DFT results

compound  space group  functional  colour CIELAB (L*)  colour CIELAB (a*)  colour CIELAB (b*)  colour CIELAB (C*)
MgPd2Zn3  C2/m  r2SCAN meta-GGA  85  1  10  10
SrRh2SnAs (strontium rhodium tin arsenide)  P4/nmm  r2SCAN meta-GGA  77  -2  9  9
HfFeC (hafnium iron carbide)  P-62m  r2SCAN meta-GGA  72  0.00  0.00  0.00
Ca2Ni3PdSb4  P-4m2  r2SCAN meta-GGA  70  10  6  11
La2Sc3 intermetallic  R-3m  r2SCAN meta-GGA  84  -1  -1  2
Ba3In4Sn4  Immm  r2SCAN meta-GGA  79  3  -4  5
SrAg2InSn intermetallic  Imm2  r2SCAN meta-GGA  80  -7  -3  7
AuSb4 (gold antimonide)  P21/c  r²SCAN+rVV10  79  1  1  1
MoRhP (molybdenum rhodium phosphide)  P-62m  r2SCAN meta-GGA  76  5  0.00  5
ScNiRhGa  F-43m  r2SCAN meta-GGA  71  1  0.00  1
Pd14GaSn intermetallic  P4/mmm  r2SCAN meta-GGA  84  2  4  5
Pd2ZnAl intermetallic  P4/mmm  r2SCAN meta-GGA  83  5  29  30
W2MoTe4S2  P3m1  r²SCAN+rVV10  70  2  0.00  2
LaIrGa6  P4/mmm  r2SCAN meta-GGA  78  3  0.00  3
BaPd6Ga4  P-6m2  r2SCAN meta-GGA  78  2  1  2
ScFe4P2  P42/mnm  r2SCAN meta-GGA  75  4  -1  4
La2ScNi3Ge4 (lanthanum scandium nickel germanide)  P-4m2  r2SCAN meta-GGA  73  1  0.00  1
Hf12Al3Sn intermetallic  P4/mmm  r2SCAN meta-GGA  81  -1  3  4
BaAu6Bi2 intermetallic  Immm  r²SCAN+rVV10  81  0.00  1  1
LaGa2Ge  P4/mmm  r2SCAN meta-GGA  89  -2  2  3
YbZn2Sb2  P-3m1  r²SCAN+rVV10  71  -2  -5  5
La8As3Te4S  R-3m  r²SCAN+rVV10  55  -7  -6  9
V4MoRu3 intermetallic  Pmmm  r2SCAN meta-GGA  83  1  -1  2
Sc5Pt4Au intermetallic  P4/mmm  r2SCAN meta-GGA  74  4  39  39
Zr2TiInC (zirconium titanium indium carbide)  P4/mmm  r2SCAN meta-GGA  76  -1  -4  4
EuRuOsP2  I-4m2  r2SCAN meta-GGA  70  1  1  1
YPdSn  P-62m  r2SCAN meta-GGA  74  4  2  4
ScMgIrCu intermetallic  F-43m  r2SCAN meta-GGA  76  9  8  12
La2TiPt3Ga4 intermetallic  P-4m2  r2SCAN meta-GGA  79  3  7  8
Pd2CuAs (palladium copper arsenide)  Fm-3m  r2SCAN meta-GGA  78  -11  2  11
Sr2Ag4GaAl3 intermetallic  P-4m2  r2SCAN meta-GGA  89  -2  6  7
ordered Ta0.2Nb0.8Ir  P4/mmm  r2SCAN meta-GGA  79  -3  -4  5